* cobalt digermanide (CoGe₂) (Cmce), (201) surface, without spin polarization: r2SCAN meta-GGA work function φ 4.77 eV
* Er₅Mg₂₄ (100) surface (I4̄3m), outermost layer Er, subsurface 2 Mg: r2SCAN meta-GGA work function φ 3.28 eV
* AlDy₂Ni₂ (011) surface (Immm), outermost layer Dy, subsurface Ni: r2SCAN meta-GGA work function φ 2.92 eV
* AuCaSn (310) surface (F4̄3m): r2SCAN meta-GGA work function φ 3.47 eV